Within r2SCAN, MgMoN2 [#194] is found to have a shallow-donor binding energy in the hydrogenic effective-mass approximation of 65.8 meV, an effective Bohr radius of a hydrogenic donor of 6.7 Å and a static dielectric constant for point-charge screening of 15.0.